C8H18Cl6N10P6 [P-1]
functional: r2SCAN+rVV10
electron effective mass at 13° from [110]: 1.3 m₀
electron effective mass at 13° from the normal to the ab plane: 3.9 m₀
electron effective mass at 3° from [1−10]: 19 m₀

BaLaMn2S5 [P4/mmm]
functional: HSE
computed energy band gap: 0.00 eV

Sr2ScRuO6 [C2/m]
functional: r²SCAN
compression modulus: 166 GPa

CdAlSbSe [R3m], at 600 kelvin
functional: r2SCAN+rVV10
frequency at 50% cumulative lattice thermal conductivity for 100 nm grains: 55 cm-1
frequency at 90% cumulative lattice thermal conductivity for 100 nm grains: 96 cm-1

Mg3Si9B36C [R3m]
functional: r²SCAN
K/G: 1.32
longitudinal speed of sound: 11.6 km s⁻¹
S-wave velocity V_S: 7.14 km s⁻¹
average speed of sound: 7.88 km s⁻¹
θ_D: 1096 K
κ_L,min: 3.1 W/(m·K)

Sr5As2OS (110) [P4/mmm], half a layer of Sr termination above Sr3As2OS, from the bulk band edges
functional: HSE
surface ionization potential (IP): 2.52 eV

chondrodite Mg5Si2O8F2
functional: r²SCAN
Δa/a (%) per 1% ΔV/V: 0.37
relative change in lattice constant b (%) for a volume expansion of 1%: 0.25
per cent change in c-axis length for a unit-cell volume change of 1 per cent: 0.39

Dy3Ag3Si2Ge [P-62m]
functional: HISS
computed energy band gap: 0.00 eV

SbBr3 [P-1]
functional: SevenNet-l3i5+D3(BJ) (machine-learned potential)
frequency of the lowest Γ-point optical mode (negative values denote imaginary frequencies): 11.31 cm-1

LiDyW2O8 [P2/c]
functional: r²SCAN
shear modulus μ: 35.6 GPa
Young's modulus E: 94.5 GPa
lateral contraction ratio ν: 0.33
calculated density: 7.62 g/cm3
bulk modulus (K): 78.7 GPa
universal elastic anisotropy (A_U): 3.4

Ba2AgTe [Cmcm]
functional: r2SCAN+rVV10
Ba-5d N(E_F) per eV per Ba atom: 1.08
Ag-4d N(E_F) per eV per Ag atom: 0.027
Te-5s N(E_F) per eV per Te atom: 0.007
Te-5p N(E_F) per eV per Te atom: 0.046

HfZr6Al [P4/mmm]
functional: r²SCAN
shear modulus μ: 40.4 GPa
Young's modulus E: 106 GPa
lateral contraction ratio ν: 0.31
calculated density: 7.07 g/cm3
bulk modulus (K): 94.7 GPa
universal elastic anisotropy (A_U): 1.3

Pd3S [Cmcm]
functional: r²SCAN
density of states at the Fermi level: 0.25 per eV per atom

TlGd2CuS4 [Cmcm]
functional: r²SCAN
electron effective mass for density of states calculations: 1.3 m₀
effective density of states in the conduction band at room temperature: 3.7e+19 per cm³
separation between the lowest conduction band and the next one of the same spin: 0.00 eV
effective mass of a hole (m*_h): 1.1 m₀
density of states effective mass of holes: 1.2 m₀
effective density of states in the valence band at room temperature: 3.3e+19 per cm³

Pt3Nb/ZrO2
functional: r²SCAN
remark: a learned potential made the glass; this method failed a lab check: effective work function on HfO₂
EWF: 4.645 eV

MgP2 [Pna21]
functional: HSEsol, of the electrons alone, at long wavelengths
birefringence magnitude: 0.272
optical refractive index: 2.560